As measured, AuHf2 (C11b, I4/mmm, Z = 2) is found to have a volume of the unit cell of 121.1 Å³.